Crystal	Symmetry	Method	Result
KYMn2O6	P-6m2	SevenNet-l3i5 (machine-learned potential)	unit cell volume (10 atoms) 123.3 Å³
monoclinic Al₂Sc₂GaN₅	#5	optPBE-vdW	unit cell volume 248.9 Å³; number of formula units Z 2; volume per atom 12.44 Å³
triclinic AlZn₅Au₅	#2	r2SCAN meta-GGA	unit cell volume 180.2 Å³; number of formula units Z 1; volume per atom 16.38 Å³
tetragonal Al₂Rh₂La	#129	r2SCAN meta-GGA	volume of the unit cell (10 atoms) 188.6 Å³